Within DFT (PBEsol), Sc3ZnAl2 in P4/mmm (+3% biaxial strain in the (110) plane) is found to have a lowest Γ-point phonon frequency excluding acoustic modes (imaginary reported as negative) of 111.0 cm⁻¹.
Within r2SCAN+rVV10, InGeO3 in #162 is found to have an enthalpy of formation of -1.70 eV per atom.
Within r2SCAN+U+rVV10, K2CoCl4 in P21/m is found to have a hole eff. mass (b direction) of 4.7 mₑ, a hole effective mass at 5° from the c axis of 27 mₑ and a m* of holes at 5° from the normal to (100) of 33 mₑ.
Within r2SCAN + spin-orbit coupling, free holes in Ga2SrO4 in #14 (remark: The holes are so heavy that they may hop rather than move in bands, which the calculation assumes) is found to have a largest ratio of power factor to scattering time at 300 K of 0.84 ×10¹⁰ W/(m K² s), a largest ratio of power factor to scattering time at 600 K of 0.46 ×10¹⁰ W/(m K² s) and a largest ratio of power factor to scattering time at 900 K of 0.45 ×10¹⁰ W/(m K² s).
Within r2SCAN+rVV10 with HSE06 band edges, Sn on Cd's site in BeCdSn2As4 in I-4 (in the growth that favours it most) (remark: further charges may be stable) is found to have a defect formation energy of the +2 charge state for EF at the valence band edge of -0.34 eV, a defect formation energy of the +1 charge state for EF at the valence band edge of 0.48 eV and a defect formation energy of the 0 charge state for EF at the valence band edge of 1.31 eV.
Au4MgSc2La in #166 was studied in r2SCAN meta-GGA, where its spectral width of the indefinite-permittivity range equals 0.00 eV and its average interband dielectric loss factor ε″ over the 800–2500 nm band equals 54.
Interstitial Zn in MgZnO2 in P3m1 (in the growth that favours it most) was studied in r2SCAN with HSE06 band edges (remark: further charges may be stable), where its formation energy (EF = Eg/2) equals 1.76 eV.
Within r2SCAN + spin-orbit coupling, Fe13Si3 in Amm2 is found to have a spin magnetization μ₀M of 2.02 T.